Simulation summary

r²SCAN, against HSE06's band edges gives Be on B's site in SnB2O4 (Pbcn) a dopant acceptor ionization energy E_A − E_V of 0.52 eV and a deepest defect level measured from the nearest band edge of 0.52 eV.